DFT results

ScTaAg [P4/nmm] / r²SCAN / L* (CIELAB colour) 77 / a* (CIELAB colour) -1 / CIE 1976 b* coordinate 1 / colour coordinate C* (CIELAB) 1
MnCoRh4Ga2 [P4/mmm] / r²SCAN / ratio of absorption cross-section to particle volume for a small sphere suspended in water at wavelengths of 400 to 700 nm 13 μm²/μm³ / ratio of absorption cross-section to particle volume for a small sphere suspended in water at wavelengths of 700 to 1350 nm 3.9 μm²/μm³